AlSb (F-43m): calculated and measured properties

Heat capacity at 300 K
- calculated, PET-OMAD-S (machine-learned potential): 45.5 J/(K mol AlSb)
- calculated, r2SCAN+rVV10: 45.4 J/(K mol AlSb)
- calculated, r2SCAN+rVV10, quasi-harmonic to first order, at constant pressure, with the electrons' part, if any: 45.4 J/(K mol AlSb)
- calculated, PBE: 45.88 J/(K mol AlSb)
- calculated, first-order quasi-harmonic phonons in HSE06 (with r2SCAN's k-mesh correction): 45.4 J/(K mol AlSb)
- calculated, PBEsol: 45.64 J/(K mol AlSb)
- calculated, a learned potential, quasi-harmonic to first order, at constant pressure, without any electrons' part, on a structure that the potential relaxed and DFT didn't: 45.4 J/(K mol AlSb)
- calculated, LDA: 45.5 J/(K mol AlSb)
- expt.: 11.07 cal/(mol K) (heat capacity, 298 K)
- expt.: 45.68 J/(mol K) (heat capacity, sphalerite, 273.2 K, calorimetry)
- expt.: 46.4 J/(mol K) (heat capacity, zincblende, 298.15 K)
- expt.: 47 J/(mol K) (heat capacity, 298 K)

Melting point
- calculated, r2SCAN: 1394 K
- expt.: 1333 K (zincblende)

Hole mobility at 300 K
- calculated, PBEsol on HSE06 bands with spin–orbit coupling: 463.7 cm²/(V s)
- expt.: 420 cm²/(V s) (ZnS type)

Lattice constant a
- calculated, r2SCAN0: 6.146 Å
- calculated, SCAN: 6.166 Å
- calculated, PBE0: 6.168 Å
- calculated, PBEsol: 6.16 Å
- calculated, r2SCAN+D4: 6.157 Å
- calculated, PBE: 6.225 Å
- calculated, r2SCAN: 6.183 Å
- calculated, HSE06: 6.17 Å
- calculated, LAK: 6.272 Å
- calculated, r2SCAN+rVV10: 6.159 Å
- calculated, LDA: 6.129 Å
- calculated, AM05: 6.172 Å
- calculated, vdW-DF2: 6.35 Å
- calculated, B3LYP: 6.243 Å
- expt.: 6.136 Å (sphalerite, 298 K)
- expt.: 6.135 Å (zinc blende)
- expt.: 6.13 Å (zincblende, 293 K)
- expt.: 6.14 Å (cubic)

Cohesive energy
- calculated, r2SCAN+rVV10: 3.51 eV/atom
- calculated, RPA, on the r2SCAN+rVV10 structure: 3.3 eV/atom
- calculated, diffusion Monte Carlo on cohesion (with LDA's fixed nodes): 3.35 eV/atom
- calculated, r2SCAN: 3.34 eV/atom
- calculated, diffusion Monte Carlo, on the r2SCAN+rVV10 structure: 3.36 eV/atom
- calculated, AFQMC on cohesion (with the RPA's size correction): 3.487 eV/atom
- calculated, the RPA on formation and cohesion (on r2SCAN's orbitals): 3.3 eV/atom
- calculated, AFQMC: 3.481 eV/atom
- calculated, PBE: 3.24 eV/atom
- calculated, the RPA on formation and cohesion (on PBEsol's orbitals): 3.24 eV/atom
- calculated, the RPA on formation and cohesion (on PBE's orbitals): 3.3 eV/atom
- calculated, AFQMC, on the r2SCAN+rVV10 structure: 3.49 eV/atom
- expt.: 160 kcal/mol, or 3.47 eV per atom (ZnS type, atomization enthalpy at 298 K, thermochemical cycle)
- expt.: 165 kcal/mol, or 3.58 eV per atom (zincblende)
- expt.: 694 kJ/mol, or 3.6 eV per atom (zincblende, 298 K, atomization enthalpy from thermochemical data)
- expt.: 652 kJ/mol, or 3.38 eV per atom (heats of formation)

Electron mobility at 300 K
- calculated, PBEsol on HSE06 bands with spin–orbit coupling: 344.1 cm²/(V s)
- expt.: 200 cm²/(V s) (298 K)